{"compound": "Ba5In4Sb6", "space_group": "Pmmn, #59", "method": "r²SCAN+rVV10", "Sb 5s-band center vs. VBM (occupied states) [eV]": -8.87, "antimony 5p occupation number per atom": 4.3, "Sb 5p-band center vs. VBM (occupied states) [eV]": -1.85}
{"compound": "KBiNiBr6", "space_group": "P312, #149", "method": "r²SCAN+U+rVV10", "convex hull distance ΔE_hull [meV/atom]": 45, "D_calc [g/cm3]": 4.41, "formation energy per atom including spin-orbit coupling [eV/atom]": -0.958}
{"compound": "inverse perovskite Sr3GeO", "space_group": "Pnma, #62", "method": "r²SCAN+rVV10", "B/G": 1.39, "longitudinal acoustic velocity [km/s]": 4.67, "shear sound velocity [km/s]": 2.83, "Debye-averaged speed of sound [km/s]": 3.13, "θ_Debye [K]": 317, "minimum phonon thermal conductivity [W/(m K)]": 0.67}
{"compound": "IrPd2In4", "space_group": "I4/mmm, #139", "method": "DFT (r2SCAN)", "(ρλ)_max (worst transport axis) [×10⁻¹⁶ Ω m²]": 10.6}